3.3 µm of 3C-BN, doped to 7e15 cm⁻³ by Quantum ESPRESSO (PBE) (remark: an upper limit) => log₁₀ of the tunnelling current density J<sub>t</sub> at the breakdown voltage -20 A/cm²